DFT results

formula; symmetry; system; functional; remark; surface energy [J/m2]
MgSSeZn; P3m1, trigonal; (11-20) surface plane, 10.1 Å film; PBEsol+D3(BJ); doubtful: it includes the strain energy of another functional's geometry; 0.7
potassium molybdenum selenide (KMo3Se3); P6_3/m, hexagonal; (10-10) surface plane; DFT-PBE; -; 0.1